DFT results

Crystal & Symmetry & Case & Functional & Result \\
\hline
GaV$_{2}$Te$_{4}$ & C2/m & - & r2SCAN+rVV10 & quadrupole coupling size (V) 2.43 MHz; highest NQR line (V) 0.466 MHz \\
LaLu3S6 & P21/m & - & r2SCAN shifted to the HSE06 gap & refractive index at long wavelengths 2.52; electronic permittivity 6.34; refractive index at 589 nm 2.68; birefringence at long wavelengths 0.023; birefringence at 589 nm 0.028; onset of direct absorption at 1 per μm 2.54 eV \\
YNi4Zn & Cmmm & - & r²SCAN & plasma frequency 4.50 eV; rms Fermi velocity 3.99 ×10⁵ m/s; resistivity times mean free path 10.4 ×10⁻¹⁶ Ω m²; lowest plasma frequency 4.41 eV; highest plasma frequency 4.66 eV; resistivity times mean free path along best axis 9.26 ×10⁻¹⁶ Ω m² \\
Ag$_{3}$TaSe$_{2}$S$_{2}$ & Cmm2 & for T = 300 K & r2SCAN+rVV10 & cubic forces at classical thermal displacements percent of harmonic 21; four phonon percent of heat carrying phonons scattering 38; tunnelling percent of conductivity 5 \\